Computed values

At the PBE+U level, Eu2PtNi4B3 (P4/mbm) shows a volume of the unit cell (20 atoms) of 308.2 Å³ and a volume per atom of 15.41 Å³. At the MACE-MPA-0 (machine-learned potential) level, RhAg (Cmmm) shows a volume of the unit cell (4 atoms) of 64.38 Å³ and a volume per atom of 16.09 Å³. According to r2SCAN, Ta$_{3}$Te$_{4}$ (P6$_{3}$/m, hexagonal) has a volume of the unit cell of 366.9 Å³, a number of atoms in the cell of 14 and a volume per atom of 26.21 Å³. At the r2SCAN level, Cr2Ga3Si (Cmcm) shows a volume of the unit cell of 374.6 Å³ and a number of formula units Z of 4. According to r2SCAN, NPdTi$_{2}$ (R3m, rhombohedral) has a volume of the unit cell (hexagonal axes) of 152.0 Å³ and a number of formula units Z of 3. According to HSE06, GePb$_{4}$Te$_{5}$ (I4, tetragonal) has a volume of the unit cell (20 atoms) of 668.1 Å³. According to LDA, Ga2TeSe (P63mc) has a volume of the unit cell (8 atoms) of 209.4 Å³. According to PBE, marcasite-type ruthenium diantimonide (Pnnm, orthorhombic) has a volume of the unit cell of 134.2 Å³ and a number of atoms in the cell of 6. According to PET-OMat-S (machine-learned potential), NiCoB2 (Pmn21) has a volume of the unit cell (Z = 2) of 63.08 Å³ and a volume per atom of 7.885 Å³. At the r2SCAN level, Al$_{4}$YZr (F$\bar{4}$3m, cubic) shows a volume of the unit cell of 452.0 Å³ and a number of atoms in the cell of 24. At the HSE06 level, Ge$_{2}$MgO$_{6}$Sr (C2/m, monoclinic) shows a volume of the unit cell (Z = 2) of 257.4 Å³. According to r2SCAN, AgLa$_{2}$Si (P2$_{1}$/m, monoclinic) has a volume of the unit cell of 222.4 Å³ and a number of formula units Z of 2. At the PBEsol level, B$_{2}$CoNb (Pnma, orthorhombic) shows a volume of the unit cell (16 atoms) of 149.9 Å³. According to r2SCAN, Ag$_{3}$BiSe$_{4}$ (I$\bar{4}$2m, tetragonal) has a volume of the unit cell (Z = 2) of 453.0 Å³ and a volume per atom of 28.31 Å³. According to r2SCAN, Sc$_{3}$SiTe$_{2}$ (C2/m, monoclinic) has a volume of the unit cell of 287.1 Å³ and a number of atoms in the cell of 12. According to r2SCAN, Au$_{2}$Ga$_{2}$Sr (P4/nmm, tetragonal) has a volume of the unit cell of 213.7 Å³ and a number of formula units Z of 2. According to PET-OMat-S (machine-learned potential), BeZnHg4S2Se4 (Cm) has a volume of the unit cell (Z = 2) of 609.7 Å³. According to r2SCAN+rVV10, half-Heusler NiSbTm has a volume of the unit cell of 241.6 Å³, a number of formula units Z of 4 and a volume per atom of 20.13 Å³. At the r2SCAN level, InLa$_{5}$Ni$_{2}$ (I4/mcm, tetragonal) shows a volume of the unit cell (32 atoms) of 910.7 Å³. At the GFN1-xTB (tight binding) level, B7NP6 (I-4m2) shows a volume of the unit cell of 309.6 Å³ and a number of atoms in the cell of 28. At the PET-OMat-S+D3(BJ) (machine-learned potential) level, AlIrLiV (F$\bar{4}$3m, cubic) shows a volume of the unit cell (16 atoms) of 205.9 Å³ and a volume per atom of 12.87 Å³. At the PBEsol+D3 level, SeTe$_{2}$Zn$_{3}$ (I$\bar{4}$m2, tetragonal) shows a volume of the unit cell of 302.5 Å³ and a number of atoms in the cell of 12. At the PET-OMat-S (machine-learned potential) level, BaS$_{3}$Sn$_{2}$ (C2/c, monoclinic) shows a volume of the unit cell (Z = 4) of 806.6 Å³. At the PBE level, ReSiTi (P$\bar{6}$2m, hexagonal) shows a volume of the unit cell of 130.2 Å³ and a number of atoms in the cell of 9. At the PBEsol level, Fe2P (Pnma) shows a volume of the unit cell (12 atoms) of 125.0 Å³. At the PBEsol level, BaFe$_{2}$S$_{3}$ (Cmcm, orthorhombic) shows a volume of the unit cell of 456.0 Å³ and a number of atoms in the cell of 24. At the r2SCAN level, BaIrO$_{6}$Pt (P312, trigonal) shows a volume of the unit cell of 138.0 Å³ and a number of atoms in the cell of 9. At the r2SCAN level, ordered YIn$_{1.5}$Ga$_{0.5}$N$_{3}$ (Cm, monoclinic) shows a volume of the unit cell of 376.1 Å³ and a number of atoms in the cell of 24. At the HSE06+D3(BJ) level, YBi3Se4F4 (P3m1) shows a volume of the unit cell (12 atoms) of 245.2 Å³. At the HSE06 level, In$_{6}$SiSr$_{2}$ (P$\bar{3}$m1, trigonal) shows a volume of the unit cell (9 atoms) of 246.0 Å³. According to r2SCAN, PdV (P4/nmm, tetragonal) has a volume of the unit cell of 56.56 Å³, a number of formula units Z of 2 and a volume per atom of 14.14 Å³. According to rev-vdW-DF2, FeNiSeTe (Pmm2, orthorhombic) has a volume of the unit cell (Z = 1) of 78.03 Å³.